{"compound": "Hg3ZnCdSeTe4", "space_group": "Cm", "method": "Stillinger-Weber (force field)", "unit cell volume (20 atoms) [Å³]": 627.8}
{"compound": "Ca3Ga3TaSi2O14", "space_group": "P321", "method": "vdW-DF3-opt2", "unit cell volume (Z = 1) [Å³]": 284.5, "volume per atom [Å³]": 12.37}
{"compound": "half-Heusler GdAuPb", "method": "r²SCAN", "unit cell volume [Å³]": 320.2, "number of formula units Z": 4, "volume per atom [Å³]": 26.68}
{"compound": "KAgTe", "space_group": "P-62m", "method": "GGA-PBEsol", "unit cell volume [Å³]": 242.1, "number of atoms in the cell": 9}
{"compound": "CaMgSeS", "space_group": "Amm2", "method": "GGA-PBEsol", "unit cell volume [Å³]": 374.3, "number of atoms in the cell": 16, "volume per atom [Å³]": 23.39}
{"compound": "RbSc(HPO3)2", "space_group": "P-3m1", "method": "r²SCAN", "unit cell volume [Å³]": 187.1, "number of atoms in the cell": 12, "volume per atom [Å³]": 15.59}
{"compound": "Ti6TaAlC4", "space_group": "P-6m2", "method": "PET-MAD-S 1.6 (machine-learned potential)", "unit cell volume [Å³]": 154.7, "number of atoms in the cell": 12}
{"compound": "Hf2ZrB6", "space_group": "R-3m", "method": "GGA-PBE", "unit cell volume (hexagonal axes) [Å³]": 272.1, "number of atoms in the cell": 27}
{"compound": "CuSc2O4", "space_group": "I41/amd", "method": "r²SCAN", "unit cell volume (Z = 4) [Å³]": 329.6}
{"compound": "CrRu6Sn", "space_group": "P4/mmm", "method": "MS1", "unit cell volume [Å³]": 111.6, "number of formula units Z": 1, "volume per atom [Å³]": 13.95}
{"compound": "La3Zn2Ga9", "space_group": "Immm", "method": "r²SCAN", "unit cell volume [Å³]": 565.0, "number of formula units Z": 2, "volume per atom [Å³]": 20.18}
{"compound": "Na2LiSrBr5", "space_group": "Cmc2_1", "method": "r²SCAN+rVV10", "unit cell volume (Z = 4) [Å³]": 1053}